Calculated properties

r2SCAN gives SrCuTeF (P4/nmm) a unit cell volume (8 atoms) of 165.5 Å³.

MACE-MPA-0 (machine-learned potential) gives Hf2MgN3I (P4/mmm) a cell volume V (Z = 1) of 109.3 Å³.

r2SCAN gives Ti2NbSiC4 (P3m1) a conventional cell volume (Z = 1) of 101.7 Å³.

r2SCAN+rVV10 predicts that AlCd2AgTe4 (I-4) has a volume of the unit cell of 517.6 Å³, a number of formula units Z of 2 and a volume per atom of 32.35 Å³.